Rh2MoW (Pmm2), neutral Mo vacancy, supercell of 32 atoms
functional: DFT-r2SCAN
density of states within about 0.4 eV of the Fermi level: 0.804 states/eV per atom

Zr4S4Se3Te (P3m1)
functional: rev-vdW-DF2
density of states within about 0.4 eV of the Fermi level: 0.220 states/eV per atom

Nb3TiC2P2 (P3m1), substitutional Bi on the P site (next to 3 Nb and 3 Ti), on 1 of 8 sublattice sites
functional: optB88-vdW
density of states within about 0.4 eV of the Fermi level: 0.311 states/eV per atom

GaIn5S8 (I-4), at p = 8 GPa
functional: DFT-r2SCAN
density of states within about 0.4 eV of the Fermi level: 0.170 states/eV per atom

ZnCd5Mg2O8 (P4mm)
functional: DFT (LDA)
density of states within about 0.4 eV of the Fermi level: 0.196 states/eV per atom

PdCo2Fe9 (P4/mmm)
functional: DFT-r2SCAN
density of states within about 0.4 eV of the Fermi level: 0.499 states/eV per atom
spin polarisation near the Fermi level: -48.73 %
shear modulus (Hill average): 91.54 GPa
Young's modulus (Hill average): 235.8 GPa
elastic constant C11: 311.2 GPa
elastic constant C12: 97.60 GPa

Ti2Hf5C3N4 (R3m), substitutional Ge on the C site (next to 3 Hf and 3 Ti), 11.1% Ge-doped
functional: DFT-PBEsol
remark: doubtful: the average over energy may be far from the value at the Fermi level itself, and can even change the other way
density of states within about 0.4 eV of the Fermi level: 0.280 states/eV per atom

Al2SbAs (P4/mmm)
functional: HSE03
density of states within about 0.4 eV of the Fermi level: 0.409 states/eV per atom
highest zone-centre vibration of the computed cell: 268.1 cm⁻¹

PbSnCdCa4 (R-3m), (2+2) SL
functional: r²SCAN+rVV10
density of states within about 0.4 eV of the Fermi level: 0.230 states/eV per atom

Rh5CoZr2Ti4 (I4/mmm)
functional: HSE12
density of states within about 0.4 eV of the Fermi level: 0.347 states/eV per atom
spin polarisation near the Fermi level: 25.83 %
largest spin moment on one atom: 1.870 μB

Li3Ni12Co (P4/mmm)
functional: DFT-HSE06
density of states within about 0.4 eV of the Fermi level: 0.346 states/eV per atom
spin polarisation near the Fermi level: -40.74 %
largest spin moment on one atom: 2.355 μB

NiLaN2 (P4/mmm)
functional: GAM
density of states within about 0.4 eV of the Fermi level: 1.009 states/eV per atom

AlZn3MgLi (R3m)
functional: rVV10
remark: doubtful
density of states within about 0.4 eV of the Fermi level: 0.256 states/eV per atom

Mn2Ti3Zr (P4/mmm)
functional: vdW-DF-cx
density of states within about 0.4 eV of the Fermi level: 1.191 states/eV per atom

Sb2AsSe (C2/m)
functional: DFT-PBEsol
remark: doubtful: the cells may differ in a second way, such as a distortion that only some of them made, so their differences needn't come from the stated change
density of states within about 0.4 eV of the Fermi level: 0.480 states/eV per atom
highest zone-centre vibration of the computed cell: 153.3 cm⁻¹

Fe2BC3 (Fmm2), fixed Ru2BC3 cell
functional: DFT (LDA)
density of states within about 0.4 eV of the Fermi level: 0.796 states/eV per atom
spin polarisation near the Fermi level: -57.21 %
largest spin moment on one atom: 2.239 μB